First-principles data

Compound & Symmetry & Method & Remark & Energy released upon reaction with solid Fe [eV/atom] \\
\hline
U3CS & Cmcm & DFT-r2SCAN & the crystal is unstable & 0.04 \\